With r2SCAN+U, we obtain for CaMoO₃ (P2₁/c) a mass-specific heat capacity at 300 K of 0.542 J g⁻¹ K⁻¹.
Calculations on V5Ru6Zn (Immm) with r²SCAN yield a nearest-neighbour V–Ru distance of 2.57 Å and a nearest-neighbour Ru–Zn distance of 2.60 Å.
Calculations on BaNi(PO₄)₂ (P3̄) with r2SCAN+SOC yield a valence-band spin splitting Δv of 0.00 meV, a k-linear spin-splitting coefficient of the valence band of 0.00 eV Å, a conduction-band spin splitting of 0.00 meV and a spin-splitting strength α in the conduction band of 0.00 eV Å.
Calculations on URuH₆ (R3̄m) with r²SCAN yield a volume per atom of 8.1 Å³ per atom.